Calculated properties

Task: estimate the r²SCAN+U+rVV10 result for RbTiSn₂Cl₈ (space group P-1, #2).
Answer: mean Bader basin volume (Rb) 28.1 Å³, mean Bader basin volume (Ti) 9.5 Å³, mean Bader basin volume (Sn) 24.7 Å³ and mean Bader basin volume (Cl) 30.2 Å³

Task: estimate the DFT (r2SCAN) result for ZrCu₂Zn₁₀ (space group Fmmm, #69).
Answer: mean Bader basin volume (Zr) 16.0 Å³, mean Bader basin volume (Cu) 12.9 Å³ and mean Bader basin volume (Zn) 14.2 Å³

Q: What does r²SCAN+U give for RbCoPuCl₆ (space group P312, #149)?
A: The mean Bader basin volume (Rb) is 29.2 Å³, the mean Bader basin volume (Co) is 10.8 Å³, the mean Bader basin volume (Pu) is 20.7 Å³ and the mean Bader basin volume (Cl) is 33.3 Å³.

Task: estimate the DFT (r2SCAN) result for Mg₂RhPd₂Zn₅ (space group P4/mbm, #127).
Answer: mean Bader basin volume (Mg) 6.2 Å³, mean Bader basin volume (Rh) 20.9 Å³, mean Bader basin volume (Pd) 21.8 Å³ and mean Bader basin volume (Zn) 15.5 Å³

Q: What does DFT (r2SCAN) give for Ca₂LaAl₆ (space group P6/mmm, #191)?
A: The mean Bader basin volume (Ca) is 14.7 Å³, the mean Bader basin volume (La) is 23.9 Å³ and the mean Bader basin volume (Al) is 26.4 Å³.

Task: estimate the DFT (r2SCAN) result for Pd3Zn10 (space group Cm).
Answer: mean Bader basin volume (Pd) 17.3 Å³ and mean Bader basin volume (Zn) 13.2 Å³

Task: estimate the DFT (r2SCAN) result for SrV₂O₆ (space group C222, #21).
Answer: mean Bader basin volume (Sr) 17.1 Å³, mean Bader basin volume (V) 7.6 Å³ and mean Bader basin volume (O) 16.3 Å³

Q: What does r²SCAN+U give for Fe9(PO4)8 (space group P-1)?
A: The mean Bader basin volume (Fe) is 9.4 Å³, the mean Bader basin volume (P) is 2.8 Å³ and the mean Bader basin volume (O) is 15.6 Å³.

Task: estimate the DFT (r2SCAN) result for CaAuGaAl (space group Amm2, #38).
Answer: mean Bader basin volume (Ca) 13.5 Å³, mean Bader basin volume (Au) 31.3 Å³, mean Bader basin volume (Ga) 21.0 Å³ and mean Bader basin volume (Al) 13.1 Å³

Task: estimate the DFT (r2SCAN) result for CaB₄S₇ (space group Pmn2₁, #31).
Answer: mean Bader basin volume (Ca) 14.8 Å³, mean Bader basin volume (B) 3.7 Å³ and mean Bader basin volume (S) 22.9 Å³

Task: estimate the r²SCAN+rVV10 result for Cs₂Mg₂Te₂Se (space group C2/m, #12).
Answer: mean Bader basin volume (Cs) 40.3 Å³, mean Bader basin volume (Mg) 7.2 Å³, mean Bader basin volume (Te) 59.3 Å³ and mean Bader basin volume (Se) 45.1 Å³

Task: estimate the DFT (r2SCAN) result for Ba2Ni4Ga3Si (space group P-4m2).
Answer: mean Bader basin volume (Ba) 26.3 Å³, mean Bader basin volume (Ni) 17.8 Å³, mean Bader basin volume (Ga) 19.2 Å³ and mean Bader basin volume (Si) 17.6 Å³

Q: What does DFT (r2SCAN) give for CrRh₅Zn₄ (space group P4/mmm, #123)?
A: The mean Bader basin volume (Cr) is 9.7 Å³, the mean Bader basin volume (Rh) is 16.4 Å³ and the mean Bader basin volume (Zn) is 10.5 Å³.

Task: estimate the r²SCAN+rVV10 result for NaTlPb₂Br₆ (space group R3, #146).
Answer: mean Bader basin volume (Na) 10.0 Å³, mean Bader basin volume (Tl) 33.3 Å³, mean Bader basin volume (Pb) 25.6 Å³ and mean Bader basin volume (Br) 41.9 Å³

Q: What does DFT (r2SCAN) give for Zr₄Mo₂In₃C₃ (space group C2/c, #15)?
A: The mean Bader basin volume (Zr) is 13.9 Å³, the mean Bader basin volume (Mo) is 16.5 Å³, the mean Bader basin volume (In) is 25.0 Å³ and the mean Bader basin volume (C) is 12.4 Å³.

Task: estimate the DFT (r2SCAN) result for V₂Ni₉As (space group P4/mmm, #123).
Answer: mean Bader basin volume (V) 9.1 Å³, mean Bader basin volume (Ni) 11.1 Å³ and mean Bader basin volume (As) 14.6 Å³

Task: estimate the r²SCAN+rVV10 result for K₂CaZnAs₂ (space group Ibam, #72).
Answer: mean Bader basin volume (K) 24.0 Å³, mean Bader basin volume (Ca) 15.1 Å³, mean Bader basin volume (Zn) 16.8 Å³ and mean Bader basin volume (As) 44.1 Å³

Task: estimate the DFT (r2SCAN) result for La3Hf (space group I4/mmm).
Answer: mean Bader basin volume (Hf) 37.6 Å³ and mean Bader basin volume (La) 29.8 Å³

Task: estimate the DFT (r2SCAN) result for Sr5Pt2Au2 (space group Cmce).
Answer: mean Bader basin volume (Sr) 20.6 Å³, mean Bader basin volume (Pt) 37.9 Å³ and mean Bader basin volume (Au) 43.7 Å³

Q: What does DFT (r2SCAN) give for Ca2Pd4GeP3 (space group P-4m2)?
A: The mean Bader basin volume (Ca) is 13.3 Å³, the mean Bader basin volume (Pd) is 18.8 Å³, the mean Bader basin volume (Ge) is 16.9 Å³ and the mean Bader basin volume (P) is 18.7 Å³.

Task: estimate the r²SCAN+rVV10 result for K2LiSbBr6 (space group R-3).
Answer: mean Bader basin volume (K) 23.4 Å³, mean Bader basin volume (Li) 3.9 Å³, mean Bader basin volume (Sb) 20.0 Å³ and mean Bader basin volume (Br) 39.9 Å³

Task: estimate the DFT (r2SCAN) result for RbEu₂F₈ (space group C2/m, #12).
Answer: mean Bader basin volume (Rb) 24.1 Å³, mean Bader basin volume (Eu) 13.5 Å³ and mean Bader basin volume (F) 14.3 Å³

Task: estimate the r²SCAN+U+rVV10 result for Rb2Cu3NpF12 (space group C2).
Answer: mean Bader basin volume (Rb) 27.5 Å³, mean Bader basin volume (Cu) 9.3 Å³, mean Bader basin volume (Np) 16.4 Å³ and mean Bader basin volume (F) 14.7 Å³

Task: estimate the DFT (r2SCAN) result for YPdAu2 (space group Pmmn).
Answer: mean Bader basin volume (Y) 13.6 Å³, mean Bader basin volume (Pd) 19.0 Å³ and mean Bader basin volume (Au) 21.4 Å³